DFT results

With DFT (r2SCAN), we obtain for AgAu2AsS4 (space group I-42m) a cell volume V of 357.4 Å³ and a number of formula units Z of 2.